CdCs<sub>6</sub>Cl<sub>8</sub> (space group Fm-3m) / r²SCAN+rVV10 / energy above hull 64 meV/atom / cohesive energy 3.22 eV/atom / density 3.18 g/cm³
ZnCo<sub>2</sub>FeC (space group C2/m) / r2SCAN meta-GGA / field gradient Vzz (Fe) -10.2 ×10²¹ V/m² / field gradient's asymmetry (Fe) 0.10 / field gradient Vzz (Co) -3.57 ×10²¹ V/m² / field gradient's asymmetry (Co) 0.50 / quadrupole coupling size (Co) 36.2 MHz / highest NQR line (Co) 7.56 MHz
melt-quenched amorphous Ge<sub>0.3</sub>Te<sub>0.36</sub>Se<sub>0.34</sub> / r²SCAN with HSE06's shift (remark: a learned potential made the glass) / refractive index at 1550 nm 3.359
melt-quenched amorphous SiSrO<sub>x</sub>N<sub>y</sub> (Si:Sr = 95:5, O:N = 52:48) / r²SCAN+rVV10 (remark: a learned potential made the glass) / mean Born charge (N) -2.20 e / mean Born charge (O) -1.85 e / mean Born charge (Si) 3.20 e / mean Born charge (Sr) 2.51 e
VTl<sub>2</sub>NaCl<sub>6</sub> (space group C2/m) / r²SCAN+U+rVV10 / sizes of spin moments (with spin-orbit coupling, V) 1.74 μB
Cu<sub>5</sub>GdBa<sub>2</sub>S<sub>6</sub> (space group C2/m) / r²SCAN shifted to the HSE06 gap / refractive index at long wavelengths 2.61 / electronic permittivity 6.81 / refractive index at 589 nm 2.86 / birefringence at long wavelengths 0.101 / birefringence at 589 nm 0.110 / onset of direct absorption at 1 per μm 2.39 eV
ZnMg<sub>2</sub>Sb<sub>2</sub> (space group P3m1) / r2SCAN meta-GGA / electron mass (in the ab plane) 0.18 m_e / electron mass (along c) 0.16 m_e
Fm-3m PbSe(100) on P63/mmc Zr2N2S(0001) / r²SCAN+rVV10 with HSE06 band edges / valence offset (film less substrate) 0.78 eV
Mg3Si4O10(O2) (space group P-1) / HSE06 hybrid DFT / computed band gap 5.65 eV
Ga<sub>3</sub>Sr<sub>3</sub>SbSi<sub>2</sub>O<sub>14</sub> (space group P321), Al substituting for Si (AlSi), in the growth environment that most promotes this defect / r²SCAN with HSE06 band edges / formation energy with Fermi level in mid gap 0.38 eV
NbHf<sub>4</sub>N<sub>4</sub> (space group I4/m) / r2SCAN meta-GGA / elastic constant (C11) 476 GPa / elastic constant (C12) 177 GPa / elastic constant (C13) 121 GPa / elastic constant (C33) 498 GPa / elastic constant (C44) 132 GPa / elastic constant (C66) 160 GPa
AlCoFe<sub>2</sub>C (space group P4/mmm) / r2SCAN meta-GGA / permittivity at 633 nm (ε1) 3.0 / permittivity at 633 nm (ε2) 13
In5GaP4Sb2 (space group Cm), -0.8% biaxial strain in the (001) plane / r2SCAN meta-GGA / longest distance from Ga to its first shell of neighbours 2.628 Å / strain normal to the (001) plane 0.661 %
CaLiAs (space group Pnma), (111)-oriented surface / r²SCAN+rVV10 / surface energy 1.00 J/m²
Ru<sub>3</sub>Zr<sub>2</sub>Sb<sub>2</sub> (space group R3m) / HSE06 + SOC / undoped Seebeck coefficient with scattering by density of states (900 K) 620 μV/K
VCr3Ni3 (space group P21/m) / r2SCAN meta-GGA (remark: the magnetic order is undecided) / largest atomic moment 2.60 μB / magnetisation 0.16 T / size of the spin polarisation at Fermi level 14 %
Ti<sub>2</sub>CO<sub>2</sub> (space group C2/m) / r²SCAN+rVV10 / largest atomic moment 0.48 μB / magnetisation 0.02 T / size of the spin polarisation at Fermi level 1 % / lead of parallel spins over the best other order -8 meV per magnetic atom
K4Ti2(O2)2F8·H2O (space group C2/c) / r2SCAN meta-GGA / mean Bader charge (K) 0.90 e / mean Bader charge (Ti) 2.40 e / mean Bader charge (O) -0.73 e / mean Bader charge (H) 0.61 e / mean Bader charge (F) -0.75 e
I in Pt at 650 K / r2SCAN meta-GGA / segregation energy at the deepest site -1.50 eV / volume added per dissolved atom 8.12 Å³
MnTe2S6 (space group C2/m), at 600 K / r²SCAN+rVV10 / cubic forces at classical thermal displacements percent of harmonic 24 / four phonon percent of heat carrying phonons scattering 17 / tunnelling percent of conductivity 16
Y<sub>8</sub>GeAs<sub>4</sub>S<sub>3</sub> (space group R-3m) / r2SCAN meta-GGA / reflectance (450 nm) 31 % / reflectance (550 nm) 27 % / reflectance (633 nm) 28 % / reflectance (650 nm) 28 %
Co<sub>7</sub>Fe<sub>9</sub> (space group Pm-3m) / r2SCAN meta-GGA / density 8.30 g/cm³ / energy above competing phases -5 meV/atom / cohesive energy 4.90 eV/atom / states at Fermi level 0.21 per eV per atom
Sr6Y2Ga4O15 (space group C2), Ga on Y's site, in the growth that favours it most / r²SCAN with HSE06 band edges (remark: further charges may be stable) / formation energy with Fermi level in mid gap 1.06 eV
C8H12ClNO2 (space group Cc) / r²SCAN+rVV10 / energy above hull 142 meV/atom / cohesive energy 4.58 eV/atom / density 1.39 g/cm³
calcium ferrite-type Al<sub>2</sub>CaO<sub>4</sub>, T/K = 600 / r2SCAN meta-GGA / lattice thermal conductivity 6.9 W/(m K) / isotopically pure lattice thermal conductivity 7.0 W/(m K) / lattice thermal conductivity in 100 nm grains 6.1 W/(m K) / lattice thermal diffusivity 1.7 mm²/s / isochoric heat capacity 3.98 MJ/(m³ K) / heat capacity weighted anharmonic linewidth percent of frequency 2.4
Ir<sub>7</sub>Sc<sub>4</sub>Si<sub>6</sub> (space group Im-3m) / r2SCAN meta-GGA / plasma energy 2.7 eV / root mean square Fermi speed 0.34 ×10⁶ m/s / states of both spins at Fermi level 0.36 per eV per atom / electron phonon coupling lambda 0.28 / transport electron phonon coupling 0.29 / phonon energy below which half of the transport coupling lies 19 meV
C<sub>14</sub>H<sub>8</sub>CuF<sub>4</sub>N<sub>4</sub>O<sub>4</sub> (space group P-1) / r²SCAN + SOC / orbital moments (spins along [1 0.85 −0.41], Cu) 0.021 μB / orbital moments (spins along [0.66 −0.53 1], Cu) 0.022 μB
RbSmSe<sub>2</sub>(10-14) deposited on AlP(110) / r²SCAN+rVV10 with HSE06 band edges (remark: 4f levels left out) / valence offset (film less substrate) -0.00582 eV / conduction offset (film less substrate) 0.241 eV
CrZn<sub>2</sub>CsBr<sub>8</sub> (space group R-3) / r²SCAN+U+rVV10 / electrons per atom (filled shells, Br 4p) 5.5 / band centre from the valence band top (filled shells, Br 4p) -1.92 eV
SmI<sub>3</sub>O<sub>9</sub> (space group P2<sub>1</sub>/c), Er substituting for Sm (ErSm), chemical potential limit: equilibrium with host decomposition phases / r²SCAN with HSE06 band edges / formation energy with Fermi level at valence band top (charge 0) 0.17 eV / formation energy with Fermi level at valence band top (charge -1) 4.35 eV / formation energy with Fermi level at valence band top (charge -2) 7.53 eV
Zn<sub>3</sub>(PO<sub>4</sub>)<sub>2</sub>·8H<sub>2</sub>O (space group C2/m) / r²SCAN+rVV10 / hole density of states mass 8.0 m_e / effective density of valence states at 300 K 5.7e+20 per cm³ / distance to the next valence band 0.12 eV
Ca<sub>4</sub>RaTe<sub>5</sub> (space group C2/m) / r²SCAN shifted to the HSE06 gap + SOC / refractive index at 589 nm (along b) 2.60 / refractive index at 589 nm (at 52° from a) 2.61 / refractive index at 589 nm (at 23° from c) 2.62